DFT results

HSE06 run on Sb₄Br₃ (space group #147) finished: calculated band gap Eg = 1.40 eV